## rhombohedral BaAu4In2Al (space group R-3m)
r2SCAN results
density of states at the Fermi energy: 0.31 per eV per atom

## monoclinic VNiPt4 (space group C2/m)
r2SCAN results
density of states at the Fermi energy: 0.91 per eV per atom